DFT results

r2SCAN+rVV10 gives a-ITZO (Zn:In:Sn = 62:27:11) (remark: a learned potential made the glass) a density of 6.262 g/cm^3, an elastic modulus (E) of 101 GPa, an avg. CN of cations of 4.81, a mean nearest-neighbour bond distance of 2.051 Å and a ΔEf of -1.65 eV atom⁻¹.
r²SCAN gives Ca2MgWO6 (calcium magnesium tungstate) (space group P2_1/c) a density of 5.52 g/cm^3, a decomposition energy (negative if stable) of -22 meV/atom and a cohesive energy Ec of 6.10 eV atom⁻¹.
r²SCAN predicts that La2V2Ge3 (space group Cmmm) has a density of 6.49 g/cm^3, a decomposition energy (negative if stable) of 337 meV/atom, a cohesive energy Ec of 4.50 eV atom⁻¹ and a total density of states (TDOS) at EF of 0.44 per eV per atom.
r²SCAN predicts that Ti6Sn2N (space group I4/mmm) has a density of 6.21 g/cm^3, a cohesive energy Ec of 5.09 eV atom⁻¹ and a total density of states (TDOS) at EF of 0.541 per eV per atom.
r²SCAN predicts that IrTaO4 (space group P-42_1m) has a density of 10.69 g/cm^3, a decomposition energy (negative if stable) of 84 meV/atom and a cohesive energy Ec of 6.48 eV atom⁻¹.
r2SCAN+rVV10 predicts that marcasite-type ruthenium diantimonide (space group Pnnm) has a density of 8.97 g/cm^3, a decomposition energy (negative if stable) of -153 meV/atom and a cohesive energy Ec of 4.39 eV atom⁻¹. Measurements on RuSb2 (Pnnm) find a density of 9.063 g/cm³ (loellingite, 298 K).
GGA-PBEsol gives ScHfN (space group P3m1) a density of 8.54 g/cm^3, a decomposition energy (negative if stable) of 82 meV/atom and a total density of states (TDOS) at EF of 0.67 per eV per atom.
r²SCAN gives alumotantite (aluminium tantalate) a density of 7.52 g/cm^3, a decomposition energy (negative if stable) of -28 meV/atom and a cohesive energy Ec of 7.01 eV atom⁻¹. In the lab, it shows a density of 7.47 g/cm³ (alumotantite).